Compound, Symmetry, Theory, Result
Ti4NbIr3, Pmmm, r2SCAN meta-GGA, interband imaginary permittivity ε″ at 0.5 eV 54; interband imaginary permittivity ε″ at 0.75 eV 43; interband imaginary permittivity ε″ at 1 eV 41; interband imaginary permittivity ε″ at 1.25 eV 45; interband imaginary permittivity ε″ at 1.5 eV 45; interband imaginary permittivity ε″ at 2 eV 32
InAuEr, P-62m, r2SCAN meta-GGA, interband imaginary permittivity ε″ at 3 eV 17; interband imaginary permittivity ε″ at 5 eV 5.7
ZnTi₅Sb₃, P6₃/mcm, r2SCAN meta-GGA, interband imaginary permittivity ε″ at 3 eV 11; interband imaginary permittivity ε″ at 5 eV 12
RhFeCr, I4mm, r2SCAN meta-GGA, interband imaginary permittivity ε″ at 3 eV 20; interband imaginary permittivity ε″ at 5 eV 8.2
Al₂Ga₅Zn₂, Ima2, r2SCAN meta-GGA, interband imaginary permittivity ε″ at 3 eV 11; interband imaginary permittivity ε″ at 5 eV 2.3
FeZr₆Si₂, P-62m, r2SCAN meta-GGA, interband imaginary permittivity ε″ at 0.5 eV 90; interband imaginary permittivity ε″ at 0.75 eV 62; interband imaginary permittivity ε″ at 1 eV 34; interband imaginary permittivity ε″ at 1.25 eV 28; interband imaginary permittivity ε″ at 1.5 eV 25; interband imaginary permittivity ε″ at 2 eV 20
Rh₄YCa, F-43m, r2SCAN meta-GGA, interband imaginary permittivity ε″ at 0.5 eV 47; interband imaginary permittivity ε″ at 0.75 eV 54; interband imaginary permittivity ε″ at 1 eV 54; interband imaginary permittivity ε″ at 1.25 eV 60; interband imaginary permittivity ε″ at 1.5 eV 53; interband imaginary permittivity ε″ at 2 eV 18
Pd₆RhTa, I4/mmm, r2SCAN meta-GGA, interband imaginary permittivity ε″ at 0.5 eV 60; interband imaginary permittivity ε″ at 0.75 eV 59; interband imaginary permittivity ε″ at 1 eV 57; interband imaginary permittivity ε″ at 1.25 eV 52; interband imaginary permittivity ε″ at 1.5 eV 45; interband imaginary permittivity ε″ at 2 eV 33
RhCaGe₂, Cmcm, r2SCAN meta-GGA, interband imaginary permittivity ε″ at 0.5 eV 43; interband imaginary permittivity ε″ at 0.75 eV 28; interband imaginary permittivity ε″ at 1 eV 30; interband imaginary permittivity ε″ at 1.25 eV 22; interband imaginary permittivity ε″ at 1.5 eV 15; interband imaginary permittivity ε″ at 2 eV 13
Mn2Co2Ni2InGa, P-4m2, r2SCAN meta-GGA, interband imaginary permittivity ε″ at 0.5 eV 16; interband imaginary permittivity ε″ at 0.75 eV 5.4; interband imaginary permittivity ε″ at 1 eV 6.6; interband imaginary permittivity ε″ at 1.25 eV 10; interband imaginary permittivity ε″ at 1.5 eV 14; interband imaginary permittivity ε″ at 2 eV 21
TiNiSi-type LaPtSn, Pnma, r2SCAN meta-GGA, interband imaginary permittivity ε″ at 0.5 eV 35; interband imaginary permittivity ε″ at 0.75 eV 28; interband imaginary permittivity ε″ at 1 eV 26; interband imaginary permittivity ε″ at 1.25 eV 22; interband imaginary permittivity ε″ at 1.5 eV 19; interband imaginary permittivity ε″ at 2 eV 12
SnAu₉Ag₂, P4/mmm, r2SCAN meta-GGA, interband imaginary permittivity ε″ at 0.5 eV 118; interband imaginary permittivity ε″ at 0.75 eV 46; interband imaginary permittivity ε″ at 1 eV 23; interband imaginary permittivity ε″ at 1.25 eV 13; interband imaginary permittivity ε″ at 1.5 eV 10; interband imaginary permittivity ε″ at 2 eV 8.0
Rh₂CuSe₄, C2/m, r2SCAN meta-GGA, interband imaginary permittivity ε″ at 3 eV 11; interband imaginary permittivity ε″ at 5 eV 6.8
Au₂PtSr₂, C2/m, r2SCAN meta-GGA, interband imaginary permittivity ε″ at 3 eV 9.0; interband imaginary permittivity ε″ at 5 eV 4.6
Sc₄C₂F₃, P-3m1, r2SCAN+rVV10, interband imaginary permittivity ε″ at 0.5 eV 13; interband imaginary permittivity ε″ at 0.75 eV 0.01; interband imaginary permittivity ε″ at 1 eV 0.18; interband imaginary permittivity ε″ at 1.25 eV 0.87; interband imaginary permittivity ε″ at 1.5 eV 1.6; interband imaginary permittivity ε″ at 2 eV 1.6
Cu₂MgCa₂, Immm, r2SCAN meta-GGA, interband imaginary permittivity ε″ at 3 eV 3.6; interband imaginary permittivity ε″ at 5 eV 2.7
BiMg₅, Pmmn, r2SCAN meta-GGA, interband imaginary permittivity ε″ at 0.5 eV 134; interband imaginary permittivity ε″ at 0.75 eV 101; interband imaginary permittivity ε″ at 1 eV 66; interband imaginary permittivity ε″ at 1.25 eV 44; interband imaginary permittivity ε″ at 1.5 eV 30; interband imaginary permittivity ε″ at 2 eV 20
Pd₆La₂As, R-3m, r2SCAN meta-GGA, interband imaginary permittivity ε″ at 3 eV 13; interband imaginary permittivity ε″ at 5 eV 8.6
Al₃Ag₄Ca₂, Cmce, r2SCAN meta-GGA, interband imaginary permittivity ε″ at 3 eV 5.1; interband imaginary permittivity ε″ at 5 eV 4.5
Ga₇Au₃Yb, R-3c, r2SCAN meta-GGA, interband imaginary permittivity ε″ at 3 eV 16; interband imaginary permittivity ε″ at 5 eV 5.6
Bi₂RhLa, C2/c, r2SCAN+rVV10, interband imaginary permittivity ε″ at 3 eV 15; interband imaginary permittivity ε″ at 5 eV 9.0
Ta₂YN₄, Cmcm, r2SCAN meta-GGA, interband imaginary permittivity ε″ at 0.5 eV 1.3; interband imaginary permittivity ε″ at 0.75 eV 0.82; interband imaginary permittivity ε″ at 1 eV 1.9; interband imaginary permittivity ε″ at 1.25 eV 5.8; interband imaginary permittivity ε″ at 1.5 eV 7.2; interband imaginary permittivity ε″ at 2 eV 5.9
CoHoGe₂, Cmcm, r2SCAN meta-GGA, interband imaginary permittivity ε″ at 0.5 eV 41; interband imaginary permittivity ε″ at 0.75 eV 28; interband imaginary permittivity ε″ at 1 eV 20; interband imaginary permittivity ε″ at 1.25 eV 16; interband imaginary permittivity ε″ at 1.5 eV 16; interband imaginary permittivity ε″ at 2 eV 11
SnGa₃Ir₂Ca₂, Cm, r2SCAN meta-GGA, interband imaginary permittivity ε″ at 0.5 eV 43; interband imaginary permittivity ε″ at 0.75 eV 25; interband imaginary permittivity ε″ at 1 eV 24; interband imaginary permittivity ε″ at 1.25 eV 22; interband imaginary permittivity ε″ at 1.5 eV 23; interband imaginary permittivity ε″ at 2 eV 13
Mn3Si, I4/mmm, r2SCAN meta-GGA, interband imaginary permittivity ε″ at 0.5 eV 34; interband imaginary permittivity ε″ at 0.75 eV 25; interband imaginary permittivity ε″ at 1 eV 23; interband imaginary permittivity ε″ at 1.25 eV 23; interband imaginary permittivity ε″ at 1.5 eV 25; interband imaginary permittivity ε″ at 2 eV 23
Sn₂Au₄La₃, C2/m, r2SCAN meta-GGA, interband imaginary permittivity ε″ at 3 eV 9.8; interband imaginary permittivity ε″ at 5 eV 8.5
AgSc₃S, Pnma, r2SCAN meta-GGA, interband imaginary permittivity ε″ at 0.5 eV 63; interband imaginary permittivity ε″ at 0.75 eV 52; interband imaginary permittivity ε″ at 1 eV 34; interband imaginary permittivity ε″ at 1.25 eV 27; interband imaginary permittivity ε″ at 1.5 eV 19; interband imaginary permittivity ε″ at 2 eV 9.8
AuTe₂S, P-1, r2SCAN+rVV10, interband imaginary permittivity ε″ at 0.5 eV 26; interband imaginary permittivity ε″ at 0.75 eV 21; interband imaginary permittivity ε″ at 1 eV 18; interband imaginary permittivity ε″ at 1.25 eV 16; interband imaginary permittivity ε″ at 1.5 eV 18; interband imaginary permittivity ε″ at 2 eV 20
Zn₅AgZr₆, Immm, r2SCAN meta-GGA, interband imaginary permittivity ε″ at 0.5 eV 45; interband imaginary permittivity ε″ at 0.75 eV 40; interband imaginary permittivity ε″ at 1 eV 32; interband imaginary permittivity ε″ at 1.25 eV 25; interband imaginary permittivity ε″ at 1.5 eV 22; interband imaginary permittivity ε″ at 2 eV 25
Ga₉In₃Zn₂, Immm, r2SCAN meta-GGA, interband imaginary permittivity ε″ at 0.5 eV 231; interband imaginary permittivity ε″ at 0.75 eV 131; interband imaginary permittivity ε″ at 1 eV 105; interband imaginary permittivity ε″ at 1.25 eV 90; interband imaginary permittivity ε″ at 1.5 eV 67; interband imaginary permittivity ε″ at 2 eV 29
Sn₄CuPt₃La₂, P-4m2, r2SCAN meta-GGA, interband imaginary permittivity ε″ at 0.5 eV 44; interband imaginary permittivity ε″ at 0.75 eV 29; interband imaginary permittivity ε″ at 1 eV 21; interband imaginary permittivity ε″ at 1.25 eV 19; interband imaginary permittivity ε″ at 1.5 eV 15; interband imaginary permittivity ε″ at 2 eV 16
Pt₁₀YCa, Pmmm, r2SCAN meta-GGA, interband imaginary permittivity ε″ at 3 eV 11; interband imaginary permittivity ε″ at 5 eV 6.6